Task: estimate the HSE06 result for AgCl4Ga [#112].
Answer: total magnetic moment 0.00 μB/formula unit

Q: What does r2SCAN give for Ga3GeRh4 [#229] (remark: the magnetic order is undecided)?
A: The total spin moment is 0.31 μB per formula unit.

Q: What does r2SCAN give for Cu2Ir2La3Zn4 [#71]?
A: The magnetic moment is 0.00 μB/formula unit.

Task: estimate the r2SCAN+rVV10 result for LaRh2Zr [#221].
Answer: net magnetic moment 0.00 μB/formula unit

Q: What does r2SCAN give for Ga15GeIr16Os16Ti16 [#42]?
A: The magnetic moment per formula unit is 0.00 μB.

Task: estimate the PBEsol result for Bi2O6RuSc [#123] (remark: another spin order may be lower).
Answer: total magnetic moment 1.10 μB/formula unit

Task: estimate the r2SCAN result for DyFe4Si2 [#58] (remark: 4f moments left out).
Answer: magnetic moment per formula unit 9.14 μB

Q: What does r2SCAN give for Mg2Pt4Si [#139]?
A: The net magnetic moment is 0.00 μB per formula unit.

Q: What does PBE give for H6ThY [#200]?
A: The magnetic moment is 0.00 μB/formula unit.

Q: What does LAK give for Ag3Fe2Pd3 [#99] (remark: another spin order may be lower)?
A: The total magnetic moment is 7.66 μB/formula unit.

Task: estimate the r2SCAN result for La2CoAu [Amm2].
Answer: total magnetic moment 0.00 μB per formula unit

Q: What does TM give for Ti2CrRu [Fm-3m] (remark: another spin order may be lower)?
A: The net magnetic moment is 1.55 μB/formula unit.

Q: What does r2SCAN+U give for Ag3Cr7O12 [P63/mcm] (remark: the magnetic order is undecided)?
A: The total spin moment is 0.00 μB/formula unit.

Q: What does PBEsol give for alpha-quartz-type FeO4P (remark: not the ground state)?
A: The total magnetic moment is 5.00 μB/formula unit.

Q: What does r2SCAN give for CoRuZr2 [#225]?
A: The total spin moment per formula unit is 1.09 μB.

Task: estimate the r2SCAN+rVV10 result for Ba3AlAs3 [Cmce].
Answer: total magnetic moment 0.00 μB per formula unit

Q: What does WC give for Fe10InSn [#12] (remark: another spin order may be lower)?
A: The net moment per formula unit is 23.10 μB.

Q: What does r2SCAN give for Nb4Si [#100]?
A: The net magnetic moment is 0.00 μB/formula unit.

Q: What does r2SCAN give for Heusler Ru2TiSn [Fm-3m]?
A: The magnetic moment is 0.00 μB per formula unit.

Task: estimate the r2SCAN result for Ba3CeRu2O9 [P63/mmc] (remark: the magnetic order is undecided).
Answer: net moment 0.00 μB/formula unit

Task: estimate the PBEsol+SOC result for MnNiIrSn [Pmmm] (remark: another spin order may be lower).
Answer: magnetic moment 4.03 μB/formula unit

Q: What does r2SCAN+rVV10 give for CaPo4Y2 [#63]?
A: The net moment per formula unit is 0.00 μB.

Task: estimate the PBE+U result for F5Fe2LiO [#7].
Answer: magnetic moment 0.00 μB per formula unit

Task: estimate the r2SCAN+U result for Co2O5Sr2 [#121].
Answer: total magnetic moment 0.00 μB per formula unit

Q: What does r2SCAN+rVV10 give for LaH [Fm-3m]?
A: The net magnetic moment is 0.00 μB/formula unit.

Q: What does r2SCANh+D4 give for Cl4Pa [#141] (remark: other calculations of this phase find no net moment)?
A: The total magnetic moment per formula unit is 1.0 μB.

Q: What does r2SCANh give for TaWSi4 [F222]?
A: The total spin moment per formula unit is 0.00 μB.

Q: What does r2SCAN give for Sc2Zr3Sb3 [P63/mcm] (remark: the magnetic order is undecided)?
A: The total spin moment per formula unit is 0.00 μB.

Task: estimate the r2SCAN result for AgCuO4Tl [#15].
Answer: total magnetic moment 0.00 μB per formula unit

Task: estimate the r2SCAN result for Cd4KScTe6 [#164].
Answer: total magnetic moment per formula unit 0.00 μB

Task: estimate the r2SCAN+rVV10 result for MgSSeZn [#156].
Answer: net magnetic moment 0.00 μB/formula unit

Task: estimate the PBE+U result for Ga4MnO7 [#63] (remark: another spin order may be lower).
Answer: total spin moment per formula unit 5.00 μB